First-principles data

Compound  Symmetry  Theory  Result
Fe2WZr  P4/mmm, No. 123  PET-OMat-S (machine-learned potential)  unit cell volume 59.04 Å³; number of atoms in the cell 4
CePbRb2S4  P2/m, No. 10  r2SCAN+rVV10  unit cell volume 232.2 Å³; number of formula units Z 1; volume per atom 29.03 Å³
K8SbP5  Amm2, No. 38  PBE+D3(BJ)  unit cell volume 850.9 Å³; number of atoms in the cell 28
Te2P2Se  C2/m, No. 12  SCAN+rVV10  unit cell volume (Z = 2) 244.1 Å³
Lu2PtTe  R-3m  r²SCAN  unit cell volume (hexagonal axes) 309.6 Å³; number of formula units Z 3; volume per atom 25.80 Å³
GeSi3  P3m1  PET-MAD-S 1.6 (machine-learned potential)  unit cell volume 83.10 Å³; number of atoms in the cell 4
GaZn3La4  R-3m, No. 166  PET-OMAD-S (machine-learned potential)  unit cell volume (hexagonal axes) 599.3 Å³; number of atoms in the cell 24; volume per atom 24.97 Å³
MnOs  Pm-3m  r²SCAN  unit cell volume 26.90 Å³; number of formula units Z 1
Sn2Hf2O  P4/mmm, No. 123  HSE06  unit cell volume 97.50 Å³; number of formula units Z 1
CdHg3S4  I-42m  Stillinger-Weber (force field)  unit cell volume 400.9 Å³; number of formula units Z 2
Ni2KSe2  I4/mmm, No. 139  r²SCAN  unit cell volume (10 atoms) 199.4 Å³
ZnGa3Ir4  P4/mmm, No. 123  r²SCAN  unit cell volume (Z = 1) 109.8 Å³; volume per atom 13.73 Å³
RuAgPtNiAl4  Pmmm  PET-OMat-S (machine-learned potential)  unit cell volume 112.3 Å³; number of formula units Z 1
Rh2LaB2N  I4/mmm, No. 139  r2SCAN-L  unit cell volume 152.7 Å³; number of atoms in the cell 12; volume per atom 12.72 Å³
GaPt3Fe  C2/c, No. 15  r²SCAN  unit cell volume (20 atoms) 291.9 Å³
CoMg3Sr4F16  Cm, No. 8  PBE+U  unit cell volume (48 atoms) 673.4 Å³